DFT results

r2SCAN meta-GGA predicts that Ruddlesden-Popper Al₂Sm₂SrO₇ has a ΔE(VB1–VB2) of 0.00 eV.
r2SCAN meta-GGA predicts that CaAl2Si2O8 (P21) has a ΔE(VB1–VB2) of 0.00 eV.
r²SCAN+rVV10 gives calcium lead tin chloride (CaPb₂SnCl₈) (P2/m, No. 10) a ΔE(VB1–VB2) of 0.92 eV.
r²SCAN+rVV10 gives cesium potassium mercury bromide (CsKHgBr₄) (P2₁/m, No. 11) a ΔE(VB1–VB2) of 0.01 eV.
r2SCAN meta-GGA predicts that WTbSrKO₆ (F4̄3m, No. 216) has a ΔE(VB1–VB2) of 0.00 eV.
r²SCAN+rVV10 predicts that strontium lead telluride (Sr₅PbTe₆) (C2/m, No. 12) has a ΔE(VB1–VB2) of 0.00 eV.
r²SCAN+rVV10 gives SrErCuTe3 (Cmcm) a ΔE(VB1–VB2) of 0.00 eV.
r²SCAN+rVV10 predicts that C₁₀H₂₁ClCuN₃Si (P1̄, No. 2) has a ΔE(VB1–VB2) of 0.01 eV.
r²SCAN+rVV10 gives Fr₂B₂S₅ (Cmcm, No. 63) a ΔE(VB1–VB2) of 0.00 eV.
r²SCAN+rVV10 predicts that C₈H₁₁N₃O₃S (P1̄, No. 2) has a ΔE(VB1–VB2) of 0.00 eV.
r2SCAN meta-GGA predicts that RbSbS₂O₈ (R32, No. 155) has a ΔE(VB1–VB2) of 0.54 eV.
r²SCAN+rVV10 predicts that NaTlBr2 (R-3m) has a ΔE(VB1–VB2) of 1.03 eV.
r2SCAN meta-GGA predicts that promethium copper magnesium selenide (PmCuMgSe₃) (P2₁/m, No. 11) has a ΔE(VB1–VB2) of 0.18 eV.
r²SCAN+rVV10 gives HF (Cmcm) a ΔE(VB1–VB2) of 0.00 eV.
r2SCAN meta-GGA predicts that Zr₂N₂Se (P3̄m1, No. 164) has a ΔE(VB1–VB2) of 0.25 eV.
r2SCAN meta-GGA gives CaZrP₂O₈ (C2/m, No. 12) a ΔE(VB1–VB2) of 0.33 eV.
r²SCAN+rVV10 predicts that K3Sm2HoTe6 (C2/m) has a ΔE(VB1–VB2) of 0.00 eV.
r²SCAN+rVV10 gives potassium lanthanum indium bromide (KLaIn₂Br₆) (R3, No. 146) a ΔE(VB1–VB2) of 0.20 eV.
r2SCAN meta-GGA predicts that scandium hafnium oxide (Sc₄Hf₃O₁₂) (P1̄, No. 2) has a ΔE(VB1–VB2) of 0.00 eV.
r2SCAN meta-GGA gives rubidium magnesium fluoride (Rb₄MgF₆) (R3̄c, No. 167) a ΔE(VB1–VB2) of 0.00 eV.
r²SCAN+rVV10 predicts that CdCs₂BrCl₃ (Immm, No. 71) has a ΔE(VB1–VB2) of 0.21 eV.
r2SCAN meta-GGA gives LiInSnO4 (Imma) a ΔE(VB1–VB2) of 0.00 eV.
r2SCAN meta-GGA gives KGaAs2O7 (P-1) a ΔE(VB1–VB2) of 0.05 eV.
r²SCAN+rVV10 predicts that GaAgP₂Se₆ (P3̄1c, No. 163) has a ΔE(VB1–VB2) of 0.00 eV.
r²SCAN+rVV10 gives AsS (C2/m) a ΔE(VB1–VB2) of 1.79 eV.
r2SCAN meta-GGA predicts that InBiGeO₅ (C2/c, No. 15) has a ΔE(VB1–VB2) of 0.00 eV.
r²SCAN+rVV10 predicts that cesium lithium hafnium selenide (Cs₂Li₂HfSe₄) (C222, No. 21) has a ΔE(VB1–VB2) of 0.60 eV.
r2SCAN meta-GGA predicts that barium hafnium zirconium nitride (Ba₂HfZrN₄) (P4mm, No. 99) has a ΔE(VB1–VB2) of 0.00 eV.
r²SCAN+rVV10 predicts that TlCaPS4 (P21/m) has a ΔE(VB1–VB2) of 0.10 eV.
r2SCAN meta-GGA gives lithium metatantalate (LiTaO₃) (P1̄, No. 2) a ΔE(VB1–VB2) of 0.11 eV.
r2SCAN meta-GGA predicts that ZnSbF₅ (Cc, No. 9) has a ΔE(VB1–VB2) of 0.06 eV.
r2SCAN meta-GGA predicts that rubidium bismuth oxide (Rb₄Bi₂O₅) (Cm, No. 8) has a ΔE(VB1–VB2) of 0.13 eV.